NbSeS [P3m1]
functional: GFN1-xTB (tight binding)
unit-cell volume: 193.4 Å³
number of atoms in the cell: 12

orthorhombic InAlGa2Sb4 [Amm2]
functional: HSE06
unit cell volume: 488.3 Å³
number of formula units Z: 2